DFT results

potassium copper indium chloride KCu2InCl6 in R-3 | r²SCAN+rVV10 | energy above hull 49 meV/atom | cohesive energy 3.24 eV/atom | density 3.21 g/cm³
barium gadolinium technetium oxide Ba4GdTc3O12 in C2/m | DFT (r2SCAN) | energy of formation -2.61 eV/atom
CaVO2(PO4) in P21/c | DFT (r2SCAN) | elastic constant (C44) 58.4 GPa | elastic constant (C55) 25.0 GPa | elastic constant (C66) 46.9 GPa | elastic constant (C15) 7.2 GPa | elastic constant (C25) -13.1 GPa | elastic constant (C35) 5.1 GPa
Fe2VAl in Fm-3m | r²SCAN shifted to the HSE06 gap | refractive index at long wavelengths 4.94 | electronic permittivity 24.4 | refractive index at 589 nm 6.80 | onset of direct absorption at 1 per μm 1.71 eV | calculated onset above band gap 0.54 eV | onset of direct absorption at 10 per μm 2.00 eV
Ba2NdSbO6 in R-3, K on Ba's site, in the growth that favours it most | r²SCAN with HSE06 band edges | formation energy with Fermi level at valence band top (charge +1) 1.01 eV | formation energy with Fermi level at valence band top (charge 0) 1.22 eV | formation energy with Fermi level at valence band top (charge -1) 2.02 eV
intermetallic Nb2FePtSn2 in I-42d, electrons | r²SCAN + SOC (remark: The undoped crystal's own electrons and holes change the coefficient by 10 μV/K or more up to 10¹⁸ per cm³ at 600 K and up to 10¹⁹ at 900 K, and the second set's often at heavier doping and lower temperature too. Those values hang on the gap, and on giving electrons and holes the same relaxation time. HSE06 gives these bands a gap of 1.08 eV) | highest power factor over relaxation time (300 K) 8.2 ×10¹⁰ W/(m K² s) | highest power factor over relaxation time (600 K) 20 ×10¹⁰ W/(m K² s) | highest power factor over relaxation time (900 K) 30 ×10¹⁰ W/(m K² s)
LaWO4 in Cmc21 | DFT (r2SCAN) | volume 13.6 Å³/atom
Cs2Li4PSb in Pmm2 | DFT (r2SCAN) | lowest optical phonon at the zone centre (negative if imaginary) 27.18 cm⁻¹
magnesium cadmium zinc sulfide Mg2CdZnS4 in I-42m | a fit to the RPA's screening (on r²SCAN's bands) | inverse range of the screening 1.23 Å⁻¹
double perovskite Ca2LuNbO6 | DFT (r2SCAN) | bulk over shear modulus 1.78 | longitudinal sound speed 6.91 km/s | transverse sound speed 3.91 km/s | mean sound speed 4.35 km/s | Debye temperature 554 K | minimum lattice thermal conductivity 1.5 W/(m K)
sodium copper cobalt oxide NaCuCoO4 in P2/m | r²SCAN+U | interband ε2 (3 eV) 3.1 | interband ε2 (5 eV) 5.5
Cr3Si in Pm-3n | SOGGA | lowest optical phonon at the zone centre (negative if imaginary) 223.2 cm⁻¹
calcium indium fluoride CaIn2F8 in C2/m, point defect O_{F}, 8j site at (0.14, 0.19, 0.32), most favorable growth conditions for the defect | r²SCAN with HSE06 band edges (remark: further charges may be stable) | formation energy with Fermi level at valence band top (charge +3) -2.41 eV | formation energy with Fermi level at valence band top (charge +2) -1.35 eV | formation energy with Fermi level at valence band top (charge 0) 1.99 eV | formation energy with Fermi level at valence band top (charge -1) 5.96 eV
intermetallic YMg11Al in C2/m | DFT (r2SCAN) | elastic constant (C44) 41.3 GPa | elastic constant (C55) 34.2 GPa | elastic constant (C66) 31.7 GPa | elastic constant (C15) -0.2 GPa | elastic constant (C25) -3.2 GPa | elastic constant (C35) 0.4 GPa
tantalum rhodium antimonide TaRh6Sb in Pmmn | DFT (r2SCAN) | net moment 0.00 μB/atom
strontium aluminum oxide Sr2Al6O11 in Pnnm, point defect v_{O}, Wyckoff site 8h, x = 0.15, y = 0.95, z = 0.16, growth conditions giving the lowest defect formation energy | r²SCAN with HSE06 band edges (remark: further charges may be stable) | formation energy with Fermi level in mid gap 0.39 eV